Computed values

r²SCAN predicts that Nb2Pd4Au3 [C2/m] has a theoretical energy gap including spin-orbit interaction of 0.00 eV.

r²SCAN gives C1 Hf1 O1 Zr1 [R3m] a theoretical energy gap including spin-orbit interaction of 0.00 eV.

r²SCAN predicts that Au1 Ca2 Zn3 [Fmmm] has a theoretical energy gap including spin-orbit interaction of 0.00 eV.

HSE06 predicts that a random alloy of Cu0.25Ag0.75GaTe2 [I-42d] has a theoretical energy gap including spin-orbit interaction of 1.06 eV and a theoretical bowing parameter b of the energy gap of 0.21 eV.

r²SCAN predicts that Pd2 Rh1 Sn4 [R-3m] has a theoretical energy gap including spin-orbit interaction of 0.00 eV.

HSE06 gives ordered YTe0.75Se0.25 [R-3m] a theoretical energy gap including spin-orbit interaction of 0.00 eV.

HSE06 predicts that As1 Pt1 Sc1 [F-43m] has a theoretical energy gap including spin-orbit interaction of 0.00 eV.

r²SCAN predicts that Ag4 Au1 [C2/m] has a theoretical energy gap including spin-orbit interaction of 0.00 eV.

HSE06 gives C24 Hg1 O48 Sn11 [C2] a theoretical energy gap including spin-orbit interaction of 2.84 eV.

r²SCAN predicts that B4 Mg1 Ta1 [P6/mmm] has a theoretical energy gap including spin-orbit interaction of 0.00 eV.

HSE06 predicts that As4 Hf2 Ni4 Ti1 [Pm] has a theoretical energy gap including spin-orbit interaction of 0.00 eV.

r²SCAN+rVV10 predicts that Co1 La2 Te1 Zn1 [P4/mmm] has a theoretical energy gap including spin-orbit interaction of 0.00 eV.